DFT results

C12H20N4O12P4 (space group P-1) / r2SCAN+rVV10 / bandgap pressure coefficient αP 74.1 meV/GPa / calculated derivative of the band gap with respect to ln V -1.46 eV / calculated volume deformation potential of the minimum direct band gap -1.31 eV / bulk modulus 19.6 GPa
BaNiRhP2 (space group I-4m2) / GGA-PBEsol / cell volume per atom 19 Å³ per atom
EuPaI6 (space group C2/c) / r2SCAN+rVV10 / minimum protactinium–iodine bond distance d_min 3.04 angstrom / minimum europium–iodine bond distance d_min 3.19 angstrom
Zn2SnGeN4 (space group Pmn2_1) / r²SCAN (remark: signs depend on the cell's orientation) / NLO coefficient d31 3.95 pm/V / NLO coefficient d32 0.79 pm/V / NLO coefficient d33 0.57 pm/V